{"compound": "ZrN(100) on Te₂SO₇(010)", "method": "r²SCAN+rVV10", "shortest distance across [Å]": 2.14, "interface dipole [eV]": -4.10}
{"compound": "NaAgTcF₆", "space_group": "P3̄1c", "method": "HSE06", "calculated least direct gap [eV]": 4.04}
{"compound": "TiV₂S₃", "space_group": "Pnma", "system": "no spin", "method": "r2SCAN", "density [g/cm³]": 4.79, "cohesive energy [eV/atom]": 5.05, "states at Fermi level [per eV per atom]": 0.331}
{"compound": "Sc2RuZn2", "space_group": "I4/mmm", "system": "(001) surface, ending in Sc over Ru and, on the other side, ending in Zn over Zn", "method": "r2SCAN", "mean surface energy [J/m²]": 1.21, "mean tensile surface stress averaged over directions [N/m]": 1.4}
{"compound": "Ni2Rh4GaAl", "space_group": "P4/mmm", "method": "r2SCAN", "plasma frequency [eV]": 4.58, "rms Fermi velocity [×10⁵ m/s]": 3.35, "resistivity times mean free path [×10⁻¹⁶ Ω m²]": 12.4, "lowest plasma frequency [eV]": 4.51, "highest plasma frequency [eV]": 4.61, "resistivity times mean free path along best axis [×10⁻¹⁶ Ω m²]": 12.3}
{"compound": "BaAg2SiSe2S2", "space_group": "Fmm2", "method": "r²SCAN+rVV10", "electron effective mass [m_e]": 0.22}
{"compound": "ZrSn₂S₃Se₃", "space_group": "R3", "method": "HSE06+D3(BJ)", "calculated smallest direct gap [eV]": 1.514, "hole mass (harmonic mean over directions) [m_e]": 0.610}
{"compound": "PdSi2", "space_group": "Cmce", "method": "r2SCAN", "mean Bader charge (Pd) [e]": -0.92, "mean Bader charge (Si) [e]": 0.46}